formula, symmetry, functional, absorption of a small sphere in water (400 to 700 nm) [μm²/μm³], absorption of a small sphere in water (700 to 1350 nm) [μm²/μm³]
tetragonal Sc5Au4Zn, P4/mmm, r2SCAN meta-GGA, 24, 9.3
orthorhombic Mn2Pd3In, Cmmm, r2SCAN meta-GGA, 13, 5.1
cubic MgFeRhPt, F-43m, r2SCAN meta-GGA, 12, 5.0
orthorhombic Cu3Zn, Pmmn, r2SCAN meta-GGA, 24, 1.8
hexagonal MgNi3Si2, P63/mmc, r2SCAN meta-GGA, 20, 6.1
cubic La2AgSn, Fm-3m, r2SCAN meta-GGA, 17, 5.1
Cu2SbTe, P-6m2, r2SCAN meta-GGA, 24, 2.8
trigonal Zr2Ni6Ga, P-3m1, r2SCAN meta-GGA, 14, 4.0
tetragonal LaYSb, I4/mmm, r2SCAN+rVV10, 15, 9.0
orthorhombic CaPtGa3, Cmcm, r2SCAN meta-GGA, 17, 4.9
AlTi3N2, P63/mmc, r2SCAN meta-GGA, 17, 3.5
ZrPdPt4, C2/m, r2SCAN meta-GGA, 15, 3.4
SrCaRu2Ge2, P4mm, r2SCAN meta-GGA, 17, 6.0
monoclinic Th4GeAsTe2, P2/m, r2SCAN+rVV10, 15, 14
orthorhombic CaMg6Cu6, Immm, r2SCAN meta-GGA, 26, 1.7
rhombohedral Mn2Co4GaSi, R-3m, r2SCAN meta-GGA, 7.8, 6.9